First-principles data

crystal & space group & theory & result \\
\hline
Pb2SnS2Cl2 & C2/m, #12 & r2SCAN+rVV10 & volume of the unit cell 406.6 Å³; number of atoms in the cell 14 \\
Mo2IrSi3 & P4/mmm, #123 & HSE03 & volume of the unit cell 80.45 Å³; number of formula units Z 1; volume per atom 13.41 Å³ \\
NiWO4 & P2/c & r2SCAN+rVV10 & volume of the unit cell 125.9 Å³; number of formula units Z 2 \\
ZrPtGe & F-43m, #216 & DFT (r2SCAN) & volume of the unit cell (12 atoms) 234.9 Å³; volume per atom 19.58 Å³ \\